- C10H12AgF4N2NbO3 (Cmme, #67): r2SCAN+rVV10 n(Ag 4d) per atom summed over filled states 9.8, Ag 4d-band center vs. VBM (occupied states) -1.97 eV, n(Nb 4d) per atom summed over filled states 2.3, Nb 4d-band center vs. VBM (occupied states) -5.89 eV, n(C 2p) per atom summed over filled states 2.7, C 2p-band center vs. VBM (occupied states) -5.49 eV
- Ti3CN2 (Immm): PBEsol+DMFT at 600 K, paramagnetic ratio of the DMFT effective mass to the band mass 1.14, γ_DMFT per f.u. 5.9 mJ/(mol K²), instantaneous on-site magnetic moment m_inst (DMFT) 1.448 μB, DMFT persistent local moment 0.07 μB, DMFT spectral gap in the paramagnetic state 0.0 eV
- LiSc2RuO6 (P21/c, #14), neutral lithium on the ruthenium site (LiRu), 40-atom cell: vdW-DF2 (remark: not the ground state) cell spin magnetic moment 5 μB, largest atomic spin magnetic moment 1.246 μB
- Ag2AlH5 (P4/mmm): HSE theoretical band-gap energy 0.4 eV
- NbMo5 (Cmmm, #65): HSE volume per atom 16 A^3/atom
- Pd2Se (Pnma, #62): r²SCAN bulk modulus K 110 GPa
- AsP (R-3m, #166), at 600 K: r2SCAN+rVV10 (remark: metallic, and in good metals electrons carry most of the heat; the lattice part leaves out scattering by electrons, so may be too high) lattice thermal conductivity κL 8.5 W/(m K), isotopically pure κph 8.5 W/(m K), κL at 100 nm grain size 6.4 W/(m K), lattice thermal diffusivity 4.3 mm²/s, constant-volume heat capacity 1.98 MJ/(m³ K), anharmonic linewidth/frequency (heat-capacity-weighted, %) 1.5
- LaIBr (P21/m): vdW-DF-C09 theoretical band-gap energy 0.0 eV
- KY3F10 (Fm-3m): r²SCAN F_vib including zero-point energy at 50 K 47 meV/atom, F_vib including zero-point energy at 100 K 45 meV/atom, F_vib including zero-point energy at 200 K 32 meV/atom, F_vib including zero-point energy at 298 K 10 meV/atom, F_vib including zero-point energy at 600 K -96 meV/atom, F_vib including zero-point energy at 1000 K -295 meV/atom
- Mg9Si5 (R32, #155): r²SCAN density of states effective mass for electrons 1.2 m0, effective density of states for electrons at T = 300 K 3.3e+19 cm^-3, energy difference between the first and second conduction bands 0.20 eV, effective hole mass 0.33 m0, m*_DOS,h 0.66 m0, 300 K effective density of valence-band states NV 1.4e+19 cm^-3
- Mn2Ir5Rh5 (Pmmm, #47), +4.5% shear strain between [010] and [100]: r²SCAN net spin moment 0.4 μB/atom
- tetragonal perovskite barium titanate, substitutional europium impurity at the barium site (EuBa): r2SCAN with HSE06 band edges (remark: By its imaginary polar vibration the perfect crystal would distort at 0 K, and these numbers are for the undistorted form) (+1/0) donor level above the valence band 2.10 eV, (+1/0) donor level below the conduction band 1.21 eV, (0/-1) acceptor level above the valence band 3.22 eV, (0/-1) acceptor level below the conduction band 0.09 eV
- MgGa2Cl8 (C2/c): r2SCAN+rVV10 shifted to the HSE06 gap direct absorption edge (α = 1 μm⁻¹) 5.66 eV, theoretical onset–gap separation (E_onset − E_gap) 0.06 eV, direct absorption edge (α = 10 μm⁻¹) 6.36 eV, α at 589 nm (direct transitions only) 0.00 per μm, ideal solar cell efficiency for a 0.5 μm thick absorber with direct absorption only 0.0 %
- Cu2ZnSiTe2S2 (C2, #5): r²SCAN F_vib including zero-point energy at 50 K 34 meV/atom, F_vib including zero-point energy at 100 K 30 meV/atom, F_vib including zero-point energy at 200 K 10 meV/atom, F_vib including zero-point energy at 298 K -20 meV/atom, F_vib including zero-point energy at 600 K -154 meV/atom, F_vib including zero-point energy at 1000 K -391 meV/atom
- VCoRhZn (F-43m): r²SCAN distance between the nearest cobalt and zinc atoms 2.54 angstrom, distance between the nearest vanadium and cobalt atoms 2.54 angstrom, distance between the nearest vanadium and rhodium atoms 2.54 angstrom
- NbRh5 (Cmmm, #65), +2.4% biaxial strain in the (001) plane: HSE volume per atom 14 A^3/atom
- SrCd2P2 (P-3m1): r²SCAN averaged LO-phonon energy ELO 34 meV
- LiScPu2S4 (P2/m, #10): r²SCAN distance between the nearest scandium and sulfur atoms 2.62 angstrom, distance between the nearest lithium and sulfur atoms 2.65 angstrom, distance between the nearest plutonium and sulfur atoms 2.79 angstrom
- CdBeSe2 (Pmc21, #26): r²SCAN Bader partial charge averaged over Cd sites 0.81 e, Bader partial charge averaged over Be sites 1.64 e, Bader partial charge averaged over Se sites -1.22 e
- α-alumina, substitutional gallium impurity at the aluminum site (GaAl), in the growth that favours it most: r2SCAN with HSE06 band edges formation energy at the VBM for charge state 0 0.28 eV, formation energy at the VBM for charge state -1 8.13 eV, formation energy at the VBM for charge state -2 15.48 eV
- K3Ag3As2 (R-3m, #166), arsenic self-interstitial (As(i)), in the growth that favours it most: r2SCAN+rVV10 with HSE06 band edges formation energy for EF in the middle of the band gap 1.89 eV
- VInAsF6 (P3, #143), on the lattice of VInSbF6: optB88-vdW+U largest atomic spin magnetic moment 2.748 μB
- LiBe2AlP2Se (P63): r²SCAN formation enthalpy -0.7 eV per atom
- ScHfRhZn (P4mm, #99): r²SCAN directionally averaged bare plasma frequency 4.350 eV, bare in-plane plasma frequency ωp,ab 4.649 eV, Drude ħω_p (c-axis component) 3.680 eV, direction-averaged ρλ 11.97 10⁻¹⁶ Ω m², product of resistivity and electron mean free path in the ab plane 10.52 10⁻¹⁶ Ω m², ρλ figure of merit for c-axis transport 16.48 10⁻¹⁶ Ω m²